Calculated properties

Ag9ZnAl2 in P4/mmm, Pd substituting for Ag (site 3 of 4), 1 in 18
functional: PBEsol
N(E) within ~0.4 eV of E_F: 0.311 states/eV per atom

I4/mmm La2BiO2(101) on Fm-3m Rb2O(111), fit 2
functional: r2SCAN+rVV10 with HSE06 band edges
remark: this method failed a lab check: a barrier's change between two metals on one substrate
Schottky barrier Φ_n: 0.986 eV
Schottky barrier Φ_p: 1.76 eV

Y2Pt8B in Amm2
functional: r²SCAN
modulus of rigidity (G): 61.3 GPa
Young modulus: 165 GPa
Poisson's ratio σ: 0.35
mass density: 15.4 g/cm3
incompressibility K: 183 GPa
universal anisotropy index A^U: 0.69

Fm-3m Ir(111) on P4/nmm InBi(102)
functional: r2SCAN+rVV10
interface separation energy: 2.51 J/m^2
smallest cross-interface atomic separation: 2.70 angstrom
work function difference (Ir minus InBi): 1.35 eV